| crystal | space group | case | functional | remark | result | measured |
|---|---|---|---|---|---|---|
| CrSnO(BO3) | Pnma | at 600 K | r2SCAN+U | - | κ_lat 4.6 W/m·K; lattice thermal conductivity κl in the absence of isotopic disorder 4.6 W/m·K; κL at 100 nm grain size 3.0 W/m·K; phonon thermal diffusivity Dph 1.5 mm²/s; constant-volume volumetric heat capacity ρc_v 3.00 MJ/(m³ K); heat-capacity-weighted anharmonic linewidth (% of frequency) 2.6 | - |
| Ag6Te2Se | C2/c | - | r2SCAN+rVV10 | - | mean Bader effective charge QB of Ag 0.18 e; mean Bader effective charge QB of Te -0.26 e; mean Bader effective charge QB of Se -0.57 e | - |
| chalcopyrite copper gallium telluride | - | +1.5% uniaxial strain along [110] | HSE06 hybrid DFT | - | calculated band gap Eg 1.28 eV | unstrained CuGaTe2 (chalcopyrite, I-42d): band gap 1.23 eV |
| barium selenate | Pnma | valence-band holes | r2SCAN+SOC | The holes are so heavy that they may hop rather than move in bands, which the calculation assumes | Seebeck coefficient (1e+18 cm⁻³ doping, 300 K) 736 uV/K; Seebeck coefficient (1e+19 cm⁻³ doping, 300 K) 538 uV/K; Seebeck coefficient (1e+20 cm⁻³ doping, 300 K) 341 uV/K; Seebeck coefficient (1e+21 cm⁻³ doping, 300 K) 158 uV/K | - |
| BaLaMg2Ru | P4/mmm | - | r2SCAN meta-GGA | - | formation energy per atom -0.14 eV atom⁻¹ | - |
| Hf3NiO (023) | Cmcm | no spin | r2SCAN meta-GGA | - | work function φ 4.00 eV | - |
| orthorhombic perovskite lanthanum gallate | - | n-type carriers | r2SCAN+SOC | - | Seebeck coefficient (1e+18 cm⁻³ doping, 900 K) -541 uV/K; Seebeck coefficient (1e+19 cm⁻³ doping, 900 K) -344 uV/K; Seebeck coefficient (1e+20 cm⁻³ doping, 900 K) -161 uV/K; Seebeck coefficient (1e+21 cm⁻³ doping, 900 K) -41 uV/K | - |
| CdZnSe2 | Pmn21 | Se vacancy, site 2a at 0 0.1 0.61, in the growth that favours it most | r2SCAN+rVV10 with HSE06 band edges | - | defect formation energy at mid-gap 0.97 eV | - |